Task: estimate the r²SCAN+U result for WAc₂LiO₆ in P2₁/c, #14.
Answer: main component V_zz of the EFG tensor at W -26.5 ×10²¹ V/m² and η_Q(W) 0.05

Q: What does r2SCAN give for PtPdNi₄ in F4̄3m, #216?
A: The DOS(E_F) (with SOC) is 1.40 per eV per atom.

Q: What does r2SCAN give for ZnPt₃Co₂ in P4/mmm, #123?
A: The Co 3d orbital occupancy per atom is 7.6, the occupied Co 3d band center relative to the Fermi level is -2.75 eV, the Pt 5d orbital occupancy per atom is 9.1, the occupied Pt 5d band center relative to the Fermi level is -3.64 eV, the Zn 3d orbital occupancy per atom is 10 and the occupied Zn 3d band center relative to the Fermi level is -7.50 eV.

Task: estimate the PBEsol result for a neutral As vacancy (next to 1 Ga and 3 In) in InGa3N2As2 in P3m1 (32-atom cell, from the pure elements).
Answer: ΔE_f -0.60 eV

Q: What does r2SCAN give for Cu2ScTiS4 in P3m1?
A: The theoretical density is 4.13 g/cm3, the energy of cohesion is 4.81 eV/atom and the DOS at E_F is 0.048 per eV per atom.

Task: estimate the r²SCAN+rVV10 result for luzonite-type In₀.₇₅Ga₀.₂₅As in P4̄3m, #215.
Answer: first-neighbor distance r(Ga–As) 2.48 Å and first-neighbor distance r(In–As) 2.62 Å

Task: estimate the r2SCAN result for Pd₄HfCa₃ in P4/mmm, #123.
Answer: a-axis lattice constant 3.409 Å and unit-cell parameter c 14.32 Å

Task: estimate the HSE06 result for ordered Si₀.₂₅Ge₀.₇₅O₂ in P4̄, #81 (+2.4% biaxial strain in (001), no Poisson relaxation).
Answer: lowest ω_opt(Γ) (< 0 if imaginary) 37.57 cm^-1

Task: estimate the r²SCAN+rVV10 result for VLi₂RbSe₄ in I4̄2m, #121.
Answer: effective mass of conduction electrons within the a–b plane 2.1 m₀ and c-axis electron effective mass 0.92 m₀

Task: estimate the r2SCAN result for Ni5GaP2 in Immm.
Answer: Ni 3d orbital occupancy per atom 8.8, occupied Ni 3d band center relative to the Fermi level -2.36 eV, Ga 4s orbital occupancy per atom 1.4, occupied Ga 4s band center relative to the Fermi level -7.24 eV, Ga 4p orbital occupancy per atom 2.4 and occupied Ga 4p band center relative to the Fermi level -4.07 eV

Task: estimate the MACE-MPA-0+D3(BJ) (machine-learned potential) result for CsAuSe2O8 in P-1.
Answer: arithmetic mean of the Voigt and Reuss shear moduli 8.12 GPa, Hill Young's modulus E_H 21.17 GPa, Poisson's ratio (Voigt–Reuss–Hill average) 0.304, longitudinal sound velocity v_l (polycrystalline) 2.502 km s⁻¹, transverse wave speed c_T in a polycrystalline solid 1.328 km s⁻¹ and elastic Debye temperature θ_D 167.0 K

Q: What does r2SCAN give for CoTa₈ in I4/mmm, #139?
A: The average Bader volume of Ta is 17.4 Å3 and the average Bader volume of Co is 15.8 Å3.

Q: What does r2SCAN give for A15 AuNb₃ (under biaxial strain of +1% in the (110) plane)?
A: The lowest ω_opt(Γ) (< 0 if imaginary) is 74.77 cm^-1.

Task: estimate the HSE06 with spin–orbit coupling result for conduction electrons in PtCaSr₃O₆ in R3̄c, #167.
Answer: Seebeck coefficient α for a doping density of 1e+18/cm³ at 900 K -850 μV K⁻¹, Seebeck coefficient α for a doping density of 1e+19/cm³ at 900 K -651 μV K⁻¹, Seebeck coefficient α for a doping density of 1e+20/cm³ at 900 K -453 μV K⁻¹ and Seebeck coefficient α for a doping density of 1e+21/cm³ at 900 K -253 μV K⁻¹

Task: estimate the r²SCAN+U result for Cr₂MnTeO₈ in Cmmm, #65 (600 K).
Answer: lattice heat conductivity 16 W m⁻¹ K⁻¹, lattice thermal conductivity κ_pure of isotopically pure material 16 W m⁻¹ K⁻¹, phonon thermal conductivity κ_ph in grains of size 100 nm 11 W m⁻¹ K⁻¹, lattice thermal diffusivity (D_lat) 4.2 mm²/s, isochoric heat capacity Cv 3.70 MJ/(m³ K) and heat-capacity-weighted anharmonic phonon linewidth as a percentage of frequency 1.5

Task: estimate the r²SCAN with hybrid band edges result for a-Ca₀.₆Sr₀.₄O on a GaN substrate (remark: a learned potential made the glass).
Answer: hole injection barrier 0.538 eV

Task: estimate the r²SCAN with HSE06 band edges result for β-Ga₂O₃(100) with a Cr₃B₄ overlayer (remark: this method failed its lab check).
Answer: Schottky barrier to the conduction band 0.16 eV and Schottky barrier to the valence band 4.02 eV

Task: estimate the r²SCAN+rVV10 with HSE06 band edges result for P-3m1 CaI2(0001) on I4/mmm Ca4As2O(101).
Answer: valence band offset of CaI₂ with respect to Ca₄As₂O -2.73 eV and conduction band offset of CaI₂ with respect to Ca₄As₂O -0.312 eV

Q: What does r²SCAN+U give for V₂MgCu₂O₈ in P2₁/c, #14?
A: The Cu 3d orbital occupancy per atom is 9.1, the centre of gravity of the occupied Cu 3d states with respect to the top of the valence band is -3.28 eV, the V 3d orbital occupancy per atom is 2.9, the centre of gravity of the occupied V 3d states with respect to the top of the valence band is -3.41 eV, the O 2p orbital occupancy per atom is 5.0 and the centre of gravity of the occupied O 2p states with respect to the top of the valence band is -2.61 eV.

Task: estimate the r²SCAN+rVV10 result for Ga₂MgTe₄ in I4̄, #82 (300 K).
Answer: frequency ω at which the normalized cumulative κ_L of 100 nm grains reaches 50% 38 cm^-1 and frequency ω at which the normalized cumulative κ_L of 100 nm grains reaches 90% 76 cm^-1

Q: What does r2SCAN give for BiHo₆O₁₂ in R3̄, #148?
A: The atomic volume is 13.6 Å^3/atom.

Task: estimate the r²SCAN+U result for RbCrV2O7 in P2/c (remark: the magnetic order is undecided).
Answer: maximum on-site magnetic moment 2.38 Bohr magnetons, saturation magnetization 0.25 T and energy of the lowest non-ferromagnetic order relative to the ferromagnetic state 0.0 meV per magnetic atom

Q: What does r²SCAN+U and HSE06 give for Ni₃Ag₂F₈ in C2/m, #12?
A: The optical permittivity ε_opt is 2.43, the phonon contribution to the static permittivity is 2.87, the RI is 1.56, the double refraction is 0.013, the reflectance R (hν < E_g) is 0.048 and the electronic polarizability is 13.6 Å³ per formula unit.

Q: What does r2SCAN give for Al₄ZnHf in Cmmm, #65?
A: The ε_1 at 633 nm is -2.5 and the imaginary dielectric function ε_2(633 nm) is 44.